First-principles data

Compound; Symmetry; Case; Theory; Remark; Result
Ti4MoCo3; P4/mmm; -; r2SCAN; -; "plasma frequency 4.12 eV; rms Fermi velocity 3.73 ×10⁵ m/s; resistivity times mean free path 11.6 ×10⁻¹⁶ Ω m²; lowest plasma frequency 3.37 eV; highest plasma frequency 4.45 eV; resistivity times mean free path along best axis 9.91 ×10⁻¹⁶ Ω m²"
TbPO4; I41/amd; -; r2SCAN; -; "shear modulus 64.7 GPa; Young's modulus 170 GPa; Poisson ratio 0.32; density 5.82 g/cm³; hydrostatic bulk modulus 150 GPa; universal anisotropy index 3.6"
In₆Ir₄Sr; I4̄2m; -; r2SCAN; -; density of states within about 0.4 eV of the Fermi level 0.619 states/eV per atom
K5AgO2Te; P4/mmm; -; r2SCAN; -; static dielectric constant 6.7
Al₃Ru₂La₂; C2/m; -; r2SCAN; -; "shear modulus 34.3 GPa; Young's modulus 91.8 GPa; Poisson ratio 0.34; density 6.40 g/cm³; hydrostatic bulk modulus 92.5 GPa; universal anisotropy index 2.4"
TiSi3C4; P3m1; -; PBEsol; -; mean electron effective mass 1.03 m_e
K2Te3; Pnma; Sb on Te's site, site 4c at 0.38 0.25 0.19; r2SCAN+rVV10 with HSE06 band edges; further charges may be stable; "transition level above valence band (0/-1) 0.93 eV; transition level below conduction band (0/-1) 0.33 eV"
AuNaO; I4/mmm; -; r2SCAN; -; distance to the next valence band 0.17 eV
C₈H₂₀Br₂N₂; P2₁/c; -; r2SCAN+rVV10; -; elastic constant (C46) -2.4 GPa
Ga₅InSc₆; Immm; -; r2SCAN; -; "mean Bader basin volume (Sc) 12.5 Å³; mean Bader basin volume (In) 27.9 Å³; mean Bader basin volume (Ga) 25.7 Å³"
Rh₂BaB₂; I4/mmm; -; r2SCAN + spin-orbit coupling; The undoped crystal's own electrons and holes change the coefficient by 10 μV/K or more up to 10²¹ per cm³ at 300 K, up to 10²¹ at 600 K and up to 10²¹ at 900 K, and the second set's often at heavier doping and lower temperature too. Those values hang on the overlap, and on giving electrons and holes the same relaxation time. r2SCAN can close a real gap; "undoped Seebeck coefficient (a, 300 K) 20 μV/K; undoped Seebeck coefficient (a, 600 K) 28 μV/K; undoped Seebeck coefficient (a, 900 K) 30 μV/K; undoped Seebeck coefficient (c, 300 K) -12 μV/K; undoped Seebeck coefficient (c, 600 K) -27 μV/K; undoped Seebeck coefficient (c, 900 K) -43 μV/K"
a-Si₀.₇Zr₀.₃O₂–4H-SiC interface; -; -; r2SCAN with hybrid band edges; a learned potential made the glass; hole barrier 3.10 eV
ZrSc₂N₃; Immm; -; r2SCAN+rVV10, for the best-conducting or the mean polarisation; -; energy of the lowest plasmon for the best-conducting or the mean polarisation 2.05 eV
I4/mmm VNi3(001) on P4/nmm Ba2OTe(001); -; -; r2SCAN+rVV10; this method failed a lab check: work of separation; work of separation 1.19 J/m²
Mn₂La; Fd3̄m; -; PET-OMat-S (machine-learned potential); not the ground state; "shear modulus (Hill average) 35.05 GPa; Young's modulus (Hill average) 82.58 GPa; elastic constant C11 91.65 GPa; elastic constant C12 18.29 GPa; elastic constant C44 34.00 GPa; highest zone-centre vibration of the computed cell 177.0 cm⁻¹"
Au₃FeO₆; C2/m; -; r2SCAN+U; -; "rms displacement at 298 K (O, a) 0.097 Å; rms displacement at 298 K (O, b) 0.072 Å; rms displacement at 298 K (O, c) 0.103 Å"
K₃PSe₃S; Cm; -; r2SCAN; -; "density 2.780 g/cm³; mean distance to the nearest neighbour 2.514 Å; lattice constant a 8.325 Å; lattice constant b 11.22 Å; lattice constant c 6.739 Å; β of the conventional cell 127.7 °"
ErMo(CN)₈·4H₂O; P4/nmm; -; r2SCAN+rVV10; -; "bulk over shear modulus 2.27; longitudinal sound speed 5.23 km/s; transverse sound speed 2.75 km/s; mean sound speed 3.08 km/s; Debye temperature 382 K; minimum lattice thermal conductivity 1.0 W/(m K)"
Cd₂Ge₂As₃P; C2; -; HSE06 + spin-orbit coupling; -; "undoped conductivity over relaxation time (best conducting, 600 K) 0.00077 ×10¹⁸ per Ω m s; undoped conductivity over relaxation time (best conducting, 900 K) 0.023 ×10¹⁸ per Ω m s; undoped conductivity over relaxation time (second, 600 K) 0.00062 ×10¹⁸ per Ω m s; undoped conductivity over relaxation time (second, 900 K) 0.019 ×10¹⁸ per Ω m s; undoped conductivity over relaxation time (third, 600 K) 0.00060 ×10¹⁸ per Ω m s; undoped conductivity over relaxation time (third, 900 K) 0.019 ×10¹⁸ per Ω m s"
K10Ge(PO4)4; P1; -; r2SCAN+rVV10; -; volume 16.5 Å³/atom
WTaS₂Se₂; Cm; 2D form, 3L; HSE06+D3(BJ); -; density of states within about 0.2 eV of the Fermi level 0.320 states/eV per atom
Zn2Ge2AsP3; C2; holes; HSE06 + spin-orbit coupling; -; highest power factor over relaxation time (with a coefficient of at least 100 microvolt per K, 300 K) 9.9 ×10¹⁰ W/(m K² s)
PdPO₄·H₂O; C2/c; -; r2SCAN; -; "mean field temperature 188 K; Curie Weiss temperature -204 K; magnon bandwidth 95 meV; fastest magnon speed 57 km/s"
CrAgS₂; R3m; -; r2SCAN shifted to the HSE06 gap; -; "calculated onset above band gap 0.53 eV; onset of direct absorption at 10 per μm 2.63 eV; direct absorption at 589 nm 0.00 per μm; efficiency of an ideal solar cell 0.5 μm thick by direct absorption 8.5 %"